Calculated properties

Crystal; Space group; Method; Result
Nb3CS3; P21/m; DFT (r2SCAN); "imaginary dielectric function ε_2 (interband only) at 0.5 eV 16; imaginary dielectric function ε_2 (interband only) at 0.75 eV 15; imaginary dielectric function ε_2 (interband only) at 1 eV 20; imaginary dielectric function ε_2 (interband only) at 1.25 eV 17; imaginary dielectric function ε_2 (interband only) at 1.5 eV 18; imaginary dielectric function ε_2 (interband only) at 2 eV 20"
Sr2Rh4Ga3Sn; P-4m2; DFT (r2SCAN); "imaginary dielectric function ε_2 (interband only) at 3 eV 7.8; imaginary dielectric function ε_2 (interband only) at 5 eV 3.8"